Computed values

According to PBEsol0+SOC, Ga2AsP [Cmmm] has a unit cell volume of 354.9 Å³, a number of formula units Z of 4 and a volume per atom of 22.18 Å³.
At the PET-OMat-S (machine-learned potential) level, BaSrPBr [R3m] shows a unit cell volume (hexagonal axes) of 424.6 Å³ and a number of atoms in the cell of 12.
According to DFT (PBEsol), CrCu₈ [I4/mmm] has a unit-cell volume (18 atoms) of 209.8 Å³.
At the r2SCAN+U level, Cr₂GeO₆ [P4₂/mnm] shows a cell volume (Z = 2) of 169.7 Å³.
According to r2SCAN+rVV10, WOCl₄ [I4] has a unit cell volume of 277.1 Å³, a number of formula units Z of 2 and a volume per atom of 23.09 Å³.
At the DFT (PBEsol) level, GeSiO₄ [P2₁/c] shows a volume of the conventional unit cell of 103.4 Å³, a number of formula units Z of 2 and a volume per atom of 8.616 Å³.
According to DFT (r2SCAN), InGa₂Ge₃ [Amm2] has a unit cell volume (Z = 26) of 3421 Å³.
At the HSE06+D3 level, WMoSe₄ [Amm2] shows a cell volume V of 972.3 Å³, a number of formula units Z of 8 and a volume per atom of 20.26 Å³.
According to PET-OMAD-S (machine-learned potential), NbRu2Ti [Fm-3m] has a conventional cell volume of 237.5 Å³ and a number of formula units Z of 4.
At the r2SCAN+rVV10 level, Rb2CaCeSe4 [P2/m] shows a conventional cell volume of 250.6 Å³ and a number of atoms in the cell of 8.
According to DFT (r2SCAN), Ti₄VS₈ [R-3m] has a unit cell volume (hexagonal axes, Z = 3) of 715.7 Å³ and a volume per atom of 18.35 Å³.
According to SevenNet-l3i5 (machine-learned potential), PtNi₃Pb₂Si₂ [Pm] has a volume of the conventional unit cell of 133.0 Å³ and a number of atoms in the cell of 8.
At the DFT (PBEsol) level, MgGeZn2O4 [I-42m] shows a unit cell volume (16 atoms) of 203.7 Å³ and a volume per atom of 12.73 Å³.
At the PET-OMAD-S (machine-learned potential) level, PdCd₃ [Pm-3m] shows a volume of the unit cell (4 atoms) of 72.20 Å³.
According to DFT (LDA), Rh₈PdPt [P4/m] has a volume of the conventional unit cell of 135.2 Å³, a number of atoms in the cell of 10 and a volume per atom of 13.52 Å³.
According to DFT (PBEsol), Li₂Sn [P6₃/mmc] has a cell volume V (Z = 2) of 109.1 Å³.